[PET-OMat-S (machine-learned potential)] HSbTe3 [R-3]: unit cell volume (hexagonal axes, 30 atoms) = 788.9 Å³
[MACE-MPA-0 (machine-learned potential)] ScTaGa2 [Pmmm]: cell volume (4 atoms) = 69.01 Å³, volume per atom = 17.25 Å³
[PET-OMAD-S+D3(BJ) (machine-learned potential)] Ga3AlP2As2 [Pm]: unit cell volume = 166.4 Å³, number of atoms in the cell = 8, volume per atom = 20.80 Å³
[MACE-MPA-0 (machine-learned potential)] PtFeNi2 [Pmmm] (remark: not the ground state): unit-cell volume (Z = 1) = 50.23 Å³
[rev-vdW-DF2] WMo3Se3Te5 [P3m1]: unit cell volume = 281.8 Å³, number of formula units Z = 1
[PET-MAD-S 1.6 (machine-learned potential)] GaAs [P6_3/mmc]: volume of the conventional unit cell (4 atoms) = 76.74 Å³
[r2SCAN meta-GGA] K2Pd2NpS4 [C2/m]: volume of the conventional unit cell (18 atoms) = 422.3 Å³, volume per atom = 23.46 Å³
[DFT-LDA] TaPd2 [Cmcm]: unit cell volume (12 atoms) = 182.5 Å³, volume per atom = 15.21 Å³
[r2SCAN+D3(BJ)-ATM] Sr2P2O7 [C2/m]: cell volume (22 atoms) = 321.6 Å³
[r2SCAN meta-GGA] WAs2 [C2/m]: volume of the conventional unit cell = 204.4 Å³, number of formula units Z = 4
[MS-PBEl] L12 AuPd3 [Pm-3m]: cell volume (4 atoms) = 61.12 Å³, volume per atom = 15.28 Å³
[r2SCAN meta-GGA] DyCo3B2 [P6/mmm]: unit cell volume (Z = 1) = 63.90 Å³
[r2SCAN meta-GGA] Ba2CaPb3S6 [C2/m]: conventional cell volume = 680.3 Å³, number of atoms in the cell = 24
[r2SCAN meta-GGA] TiO2 [Pbcn]: volume of the conventional unit cell (Z = 12) = 372.2 Å³, volume per atom = 10.34 Å³
[DFT (PBEsol)] CaSrO2 [P4/mmm]: unit-cell volume = 61.55 Å³, number of formula units Z = 1
[SevenNet-l3i5 (machine-learned potential)] LaMn3Si2 [P6/mmm]: unit cell volume (Z = 1) = 97.40 Å³, volume per atom = 16.23 Å³
[r2SCAN meta-GGA] delafossite CuAlO2 [R-3m]: unit-cell volume (hexagonal axes, Z = 3) = 118.8 Å³
[HSE06 hybrid DFT] K6PbMgSc4S12 [P-1]: unit cell volume = 562.3 Å³, number of atoms in the cell = 24, volume per atom = 23.43 Å³
[PBE0] BeZn2STe2 [P6_3mc]: cell volume = 283.8 Å³, number of atoms in the cell = 12
[PET-OMAD-S (machine-learned potential)] GaAl4N2P3 [I-4m2]: volume of the unit cell (Z = 2) = 314.2 Å³
[DFT (PBE)] Ruddlesden–Popper Li7O2Br3: unit cell volume (Z = 2) = 364.8 Å³, volume per atom = 15.20 Å³
[r2SCAN meta-GGA] MnIrSe [F-43m]: volume of the conventional unit cell (12 atoms) = 211.4 Å³
[PET-OMAD-S (machine-learned potential)] RbZnScBr6 [P312]: cell volume (9 atoms) = 302.8 Å³
[r2SCAN+rVV10] Ti4FeRh [P4/mmm]: conventional cell volume (6 atoms) = 87.09 Å³, volume per atom = 14.52 Å³